First-principles data

compound, theory, result
Fm-3m NbN(100) on P-62m TaN(11-20), r2SCAN+rVV10, shortest distance across the interface 2.03 Å
cubic C (110)/tetragonal AgInSe2 (110) junction, r2SCAN+rVV10, shortest distance across the interface 1.99 Å
Im-3m Cs(110) on R-3m RbSmO2(0001), r2SCAN+rVV10, shortest distance across the interface 4.95 Å; interface dipole 0.570 eV
monoclinic CuAl (11-2)/hexagonal Sc2O2S (0001) junction, r2SCAN+rVV10, shortest distance across the interface 1.82 Å; interface dipole 1.12 eV
β-WP2 (111)/monoclinic Ba3As14 (010) junction, r2SCAN+rVV10, shortest distance across the interface 2.29 Å; interface dipole 0.10 eV
hexagonal Zr (0001)/cubic MgAl2O4 (111) junction, r2SCAN+rVV10, shortest distance across the interface 2.17 Å; interface dipole 4.03 eV
C49 ZrSi2 (001)/rhombohedral ZnPtF6 (01-12) junction, r2SCAN+rVV10, shortest distance across the interface 1.60 Å; interface dipole -3.27 eV
tetragonal CoPt (001)/cubic PbS (100) junction, r2SCAN+rVV10, shortest distance across the interface 2.21 Å
Im-3m Ta(110) on R-3m RbNdO2(0001), r2SCAN+rVV10, shortest distance across the interface 3.79 Å; interface dipole 3.15 eV
Pnma CaSnO3(100) on P-43m Cu3TaS4(110), r2SCAN+rVV10, shortest distance across the interface 1.97 Å
perovskite Ti3AlC (110)/rhombohedral Al2O3 (0001) junction, r2SCAN+rVV10, shortest distance across the interface 2.17 Å; interface dipole 1.13 eV
Pm-3m PdCu3(100) on Pca21 HfO2(100), r2SCAN+rVV10, shortest distance across the interface 1.94 Å; interface dipole 0.40 eV
"cubic SrMg (100)/cubic SrS (100) junction, lattice match 2", r2SCAN+rVV10, shortest distance across the interface 2.52 Å; interface dipole 1.41 eV
fcc Ag (111)/trigonal BaMg2As2 (0001) junction, r2SCAN+rVV10, shortest distance across the interface 2.66 Å; interface dipole 1.18 eV
cubic TiRu (100)/tetragonal PbF4 (001) junction, r2SCAN+rVV10, shortest distance across the interface 1.94 Å; interface dipole -4.27 eV
fcc Pt (100)/scheelite-type SrZnF4 (001) junction, r2SCAN+rVV10, shortest distance across the interface 2.37 Å; interface dipole 0.82 eV
"δ-Ni2Si (001)/anti-Ruddlesden–Popper Ca4Bi2O (001) junction, lattice match 2", r2SCAN+rVV10, shortest distance across the interface 2.59 Å; interface dipole 1.01 eV
orthorhombic SrSi6N8 (010)/trigonal SiO2 (10-10) junction, r2SCAN+rVV10, shortest distance across the interface 1.64 Å
orthorhombic NiSi (001)/cubic PbS (110) junction, r2SCAN+rVV10, shortest distance across the interface 2.14 Å
tetragonal W5Si3 (110)/orthorhombic K2PtS2 (001) junction, r2SCAN+rVV10, shortest distance across the interface 2.47 Å; interface dipole 3.85 eV
cubic MgPd (110)/double perovskite Ca3WO6 (010) junction, r2SCAN+rVV10, shortest distance across the interface 1.96 Å; interface dipole 1.06 eV
Pnma ZrGe(110) on I-42d MgSiAs2(110), r2SCAN+rVV10, shortest distance across the interface 2.44 Å; interface dipole -0.686 eV
Pm-3m YPd3(110) on P-3m1 CaMg2Bi2(0001), r2SCAN+rVV10, shortest distance across the interface 2.61 Å
"P-3m1 SrMg2N2(0001) on P41212 SiO2(101), fit 2", r2SCAN+rVV10, shortest distance across the interface 1.65 Å; interface dipole -3.99 eV
cubic Sc3InN (100)/orthorhombic Ba2ZnBi2 (010) junction, r2SCAN+rVV10, shortest distance across the interface 2.99 Å; interface dipole 0.76 eV
Im-3m K(100) on Fm-3m MgO(100), r2SCAN+rVV10, shortest distance across the interface 3.11 Å; interface dipole 0.38 eV
"trigonal SnS2 (0001)/cubic Si (100) junction, lattice match 2", r2SCAN+rVV10, shortest distance across the interface 2.26 Å; interface dipole 1.20 eV
orthorhombic SrNbO3 (100)/rhombohedral RbLaSe2 (10-14) junction, r2SCAN+rVV10, shortest distance across the interface 2.32 Å; interface dipole 1.45 eV
Fd-3m HfW2(110) on Cc Cu2GeS3(010), r2SCAN+rVV10, shortest distance across the interface 2.30 Å; interface dipole -0.60 eV
cubic Mo3Ga (100)/tetragonal NbP (001) junction, r2SCAN+rVV10, shortest distance across the interface 2.51 Å
cubic CuCl (100)/cubic C (100) junction, r2SCAN+rVV10, shortest distance across the interface 1.82 Å
Fm-3m Pd(100) on R3c LiNbO3(11-20), r2SCAN+rVV10, shortest distance across the interface 2.04 Å; interface dipole 0.31 eV